Computed values

[r2SCAN+D4] YAsS (C2/m, monoclinic): magnetic moment per formula unit = 0.00 μB
[r2SCANh] thallium indium sulfide-II: magnetic moment per formula unit = 0.00 μB
[hybrid DFT (HSE06)] Rb3ErV2O8 (P-3m1) (remark: not the ground state): magnetic moment per formula unit = 3.00 μB
[DFT (r2SCAN)] BiTcO5 (P2_12_12_1, orthorhombic): magnetic moment per formula unit = 0.00 μB